- amorphous Hf24.1Zr9.6La4.6O36.4N25.3: r2SCAN with HSE06's shift (remark: a learned potential made the glass) calculated Eg (Tauc) 3.32 eV, optical constant n at 633 nm 2.429
- Al3In2PdY3 (space group P-62m): HSE06 calculated band-gap energy 0.00 eV
- AgSeO4 (space group P-1): r2SCAN G 13.1 GPa, Young's modulus 33.9 GPa, Poisson's ratio ν 0.30, D_calc 4.54 g cm⁻³, bulk modulus (K) 22.6 GPa, Ranganathan–Ostoja-Starzewski anisotropy index 6.9
- BaSr2AgCl8 (space group P-1): r2SCAN+rVV10 energy above the convex hull 61 meV/atom, cohesive energy Ec 3.96 eV atom⁻¹, D_calc 3.44 g cm⁻³
- Y1.792Lu0.208O3 (space group Ia-3), random alloy: r2SCAN V/N 14.8 Å3/atom
- W2ReV3P6 (space group P-31m): SevenNet-l3i5 (machine-learned potential) bulk modulus B0 185 GPa
- CoWP8 (space group P-31c): r2SCAN Im ε_inter at ħω = 3 eV 19, Im ε_inter at ħω = 5 eV 20
- GeMoO5 (space group P2/c): r2SCAN+U+rVV10 V/N 12.1 Å3/atom
- Sr2Ru7O18 (space group P-1), (1-11) surface, ending in 2 O (out of SrO6) over half a plane of Ru, half a plane of Ru, SrO4 (out of SrO6) and 3 O: r2SCAN mean in-plane tensile surface stress 0.3 N/m
- Al3Ti4Hf2N3 (space group C2/c): r2SCAN mean Bader effective charge QB of Hf 1.48 e, mean Bader effective charge QB of Ti 1.36 e, mean Bader effective charge QB of Al -0.89 e, mean Bader effective charge QB of N -1.91 e
- antimony(III) oxide fluoride (SbOF) (space group P21/c): r2SCAN+rVV10 ⟨V_Bader⟩(Sb) 18.6 Å³, ⟨V_Bader⟩(O) 12.7 Å³, ⟨V_Bader⟩(F) 14.4 Å³
- AlMgBa2Si2 (space group Ibam): r2SCAN NN Al–Si separation 2.64 Å, NN Mg–Si separation 2.76 Å, NN Ba–Si separation 3.33 Å
- Hg2NaI5 (space group P1): r2SCAN+rVV10 energy above the convex hull 46 meV/atom, cohesive energy Ec 1.81 eV atom⁻¹, D_calc 5.55 g cm⁻³, ΔHf (incl. SOC) -0.568 eV atom⁻¹
- SrHCl (space group P4/nmm), holes: r2SCAN with spin–orbit coupling (remark: The holes are so heavy that they may hop rather than move in bands, which the calculation assumes) maximum power factor per unit relaxation time (PF/τ) at 300 K 13 ×10¹⁰ W/(m K² s), maximum power factor per unit relaxation time (PF/τ) at 600 K 20 ×10¹⁰ W/(m K² s), maximum power factor per unit relaxation time (PF/τ) at 900 K 24 ×10¹⁰ W/(m K² s)
- Co8Fe (space group I4/mmm), +1% [110] uniaxial strain: HSE06 net magnetization 1.98 μB/atom
- SrAsF10B (space group Pnma): r2SCAN shifted to the HSE06 gap long-wavelength limit of the optical refractive index n∞ 1.38, ε∞ 1.92, real refractive index (589 nm) 1.39, long-wavelength refractive-index anisotropy 0.002, 589 nm birefringence 0.002, Abbe number (νd) 120
- Ti2Mn2CoIrGe2 (space group P-4m2): r2SCAN G 126 GPa, Young's modulus 320 GPa, Poisson's ratio ν 0.27, D_calc 9.86 g cm⁻³, bulk modulus (K) 230 GPa, Ranganathan–Ostoja-Starzewski anisotropy index 0.01
- F-43m ZnSe (110)/Fd-3m Si (100) heterojunction, lattice match 2: r2SCAN+rVV10 with HSE06 band edges VBO (ZnSe − Si) -0.942 eV, CBO (ZnSe − Si) 0.284 eV [lab value: the interface of Si with ZnSe: valence band offset 1.25 eV (Si's edge is the higher, amorphous Si on cleaved ZnSe, photoemission), conduction band offset 0.22 eV (ZnSe's edge is the higher, amorphous Si on cleaved ZnSe, photoemission)]
- Al4Pt6CaSr (space group P6/mmm): PBEsol V/N 17.7 Å3/atom
- Sn4PtRh3Sr2 (space group P-4m2): r2SCAN ħω_p 3.99 eV, root-mean-square Fermi velocity 4.40 ×10⁵ m/s, ρ0 × λ 14.5 ×10⁻¹⁶ Ω m², lowest free-carrier plasma energy 2.45 eV, ωp,max 4.56 eV, figure of merit ρλ along the optimal transport axis 11.1 ×10⁻¹⁶ Ω m²
- In3N2P (space group P3m1), +2% [11-20] uniaxial strain: r2SCAN lowest zone-center optical phonon frequency (negative if imaginary) 36.51 cm^-1
- PtBaTeO6 (space group P312): r2SCAN (remark: signs depend on the cell's orientation) second harmonic generation (SHG) coefficient d22 2.52 pm/V
- PdSi3P2 (space group P1), electrons: HSE06 with spin–orbit coupling Seebeck coefficient at 300 K and a carrier concentration of 1e+18 cm⁻³ -337 uV/K, Seebeck coefficient at 300 K and a carrier concentration of 1e+19 cm⁻³ -155 uV/K, Seebeck coefficient at 300 K and a carrier concentration of 1e+20 cm⁻³ -49 uV/K
- CrGaSbO6 (space group P42nm), at T = 600 K: r2SCAN+U κ_lat 7.4 W/mK, lattice thermal conductivity without isotope scattering 7.4 W/mK, κ_lat (grain size 100 nm) 5.6 W/mK, lattice thermal diffusivity (D_lat) 2.0 mm²/s, ρc_v 3.66 MJ/(m³ K), Cv-weighted anharmonic phonon linewidth as % of frequency 3.0